| Crystal | Symmetry | Theory | Electron effective mass [electron masses] |
|---|---|---|---|
| CoGeIrO6 | P-31c | r2SCAN+U | 1.70 |
| C9H21P | P-1 | r2SCAN+rVV10 | 1.90 |